[r²SCAN] barium zirconium vanadium oxide (BaZrV2O8) in P-3m1: formation energy per atom = -3.12 eV/atom
[GGA-PBEsol] SrCa3Ru4P4 in I4mm (remark: doubtful: the cell and its end members may not have kept one structure): excess enthalpy over a mechanical mixture of P4/nmm SrRuP and P4/nmm CaRuP = 6.521 meV/atom
[r²SCAN] chromium nitride (Cr2N) in P-31m: B_0 = 178 GPa; vs experiment: bulk modulus = 275 GPa
[r2SCAN with HSE06 band edges] zinc beryllium oxide (Zn2BeO3) in Imm2, native beryllium interstitial, defect formation energy minimized over growth conditions (remark: further charges may be stable): charge-state +2 formation energy (E_F at the VB maximum) = -2.66 eV, charge-state 0 formation energy (E_F at the VB maximum) = 4.21 eV
[r²SCAN] potassium thallium scandium fluoride (KTl2ScF6) in Fm-3m, (100)-oriented surface: E_vac − E_VBM = 7.10 eV
[r2SCAN+rVV10] Pm-3n Mo3Ga(110) on I41md NbP(001), fit 2: minimum atom–atom distance between film and substrate = 2.46 Å
[r²SCAN] terbium aluminum germanide (TbAl2Ge2) in P-3m1: formation energy per atom = -0.50 eV/atom
[r2SCAN+U] K2Cr(CO3)(PO4) in P21/m: number of electrons in occupied 3p states per K atom = 6.0, normalized first moment of the occupied K 3p projected density of states about the VBM = -11.71 eV, number of electrons in occupied 3d states per Cr atom = 4.1, normalized first moment of the occupied Cr 3d projected density of states about the VBM = -1.92 eV, number of electrons in occupied 2p states per C atom = 1.4, normalized first moment of the occupied C 2p projected density of states about the VBM = -6.01 eV
[r²SCAN] gadolinium cobalt germanide (Gd3Co4Ge4) in I-43m: net magnetization = 0.00 μB/atom
[r²SCAN] CdZnS2 in Pmc21: specific heat c at T = 300 K = 0.380 J g⁻¹ K⁻¹
[GGA-PBEsol] intermetallic BaMg2PtAu in I4mm, neutral platinum antisite on the gold site, pure-element reservoirs, 25-atom supercell: defect formation energy = -0.24 eV
[r2SCAN, with independent particles] hafnium niobium boride (HfNbB2) in Amm2: k_film(365 nm) = 2.26, thin-film refractive index (n) at λ = 365 nm = 3.21
[r²SCAN] ZrSi3CGe3 in R3m: lowest optical phonon frequency at Γ (imaginary shown as negative) = 56.58 cm⁻¹
[r2SCAN+rVV10] Be2(BO3)(OH)·H2O in P1: elastic constant C44 = 23.9 GPa, elastic constant C55 = 26.9 GPa, elastic constant C66 = 101 GPa, elastic constant C14 = 17.9 GPa, elastic constant C15 = -4.4 GPa, elastic constant C16 = -1.4 GPa
[HSE06] Na6MnO4 in P63mc: calculated smallest direct gap = 1.92 eV
[r2SCAN+SOC] cesium magnesium hydride (Cs4Mg3H10) in Cmce, valence-band holes: maximum power factor divided by relaxation time at 300 K = 12 ×10¹⁰ W/(m K² s), maximum power factor divided by relaxation time at 600 K = 20 ×10¹⁰ W/(m K² s), maximum power factor divided by relaxation time at 900 K = 23 ×10¹⁰ W/(m K² s)
[r²SCAN] silver rhodium chloride (Ag3RhCl6) in P21/c: electron DOS effective mass = 3.4 m₀, N_C (300 K) = 1.6e+20 cm^-3, CB1–CB2 separation = 0.00 eV, effective mass of holes = 2.0 m₀, valence-band density-of-states effective mass = 2.0 m₀, effective density of states at the valence band edge at 300 K = 7e+19 cm^-3
[r²SCAN] TaO in C2/m, (100) surface: surface energy σ = 1.42 J/m²
[PBEsol+DMFT] intermetallic VRh7 in Fm-3m: largest lasting magnetic moment of any d shell in the paramagnetic regime = 0.351 μB, highest instantaneous on-site magnetic moment of the d electrons = 1.923 μB, ratio of the quasiparticle effective mass to the band mass = 1.239
[GGA-PBEsol] CsRbKBi in F-43m: lowest optical phonon frequency at Γ (imaginary shown as negative) = 39.17 cm⁻¹
[r²SCAN] intermetallic MgTiCoNi in F-43m: ε_2 at 3 eV excluding the intraband (Drude) term = 20, ε_2 at 5 eV excluding the intraband (Drude) term = 5.5
[LAK] SrCaPd2O6 in Amm2, -1.6% uniaxial strain along [010]: harmonic mean of the directional hole effective masses = 2.203 m₀
[r²SCAN] delta′-NbN in P63/mmc, dilute Pt solute: E_sol(Pt_Nb) = 3.81 eV, E_sol(Pt_Nb) at the solubility limit = 4.24 eV, relaxation volume of Pt on the Nb site = 2.9 Å3
[PET-MAD-S 1.6 (machine-learned potential)] MoSiGe in P3212, under biaxial strain of +0.75% in the (0001) plane: lowest optical phonon frequency at Γ (imaginary shown as negative) = 150.1 cm⁻¹